crystal, space group, method, polarization contrast in reflectance at 555 nm [points]
covellite CuS, P63/mmc, r2SCAN, 21